Computed values

Task: estimate the PET-MAD-S 1.6 (machine-learned potential) result for CdZn₄Se₄Te in #44.
Answer: volume of the unit cell 499.2 Å³, number of formula units Z 2 and volume per atom 24.96 Å³

Q: What does r²SCAN+rVV10 give for C₁₇H₁₄O₆S in #2?
A: The volume of the conventional unit cell (Z = 2) is 740.2 Å³.

Q: What does r²SCAN give for B2 TaRu in Pm-3m?
A: The unit cell volume is 31.52 Å³ and the number of atoms in the cell is 2.

Task: estimate the PET-OMat-S (machine-learned potential) result for BaPtAl₂ in #160.
Answer: unit-cell volume (hexagonal axes, Z = 3) 310.1 Å³

Task: estimate the SevenNet-l3i5 (machine-learned potential) result for Cs₃SO₄H in #215.
Answer: unit cell volume (9 atoms) 219.4 Å³ and volume per atom 24.37 Å³

Q: What does HSE06 give for Sc₃N₂ in #12?
A: The unit-cell volume is 140.4 Å³, the number of atoms in the cell is 10 and the volume per atom is 14.04 Å³.

Q: What does r²SCAN give for LiMnTe₂ in #141?
A: The cell volume V is 389.8 Å³, the number of formula units Z is 4 and the volume per atom is 24.36 Å³.

Task: estimate the r²SCAN result for MgTiRhIn in F-43m.
Answer: cell volume 265.9 Å³ and number of formula units Z 4